Crystal  Space group  Theory  Highest polar longitudinal frequency [cm-1]
Tl2(C2H2O4)(C2O4)  P2_1/c  r²SCAN and r²SCAN+rVV10  2733
BaAl2Ti2O8  P-3  r²SCAN  1100
SrMg2O3  Immm  r²SCAN  679
RbAuO2  Cmcm  r²SCAN  673
Ba4Hf3O10  I4/mmm  r²SCAN  683
CoTiTeO6  P-31c  r²SCAN+U and HSE06  753
Ag2MgSiS4  I-42m  r²SCAN  543
BaZn2F6  P-31m  r²SCAN  453
CrSBr  Pmmn  r²SCAN+rVV10 and HSE06  389
K2MnV2O7  P-421m  r²SCAN+U and HSE06  981
Mg2V2O7  C2/m  r²SCAN  1032
NiPt(CN)6  Fm-3m  r²SCAN and HSE06  2295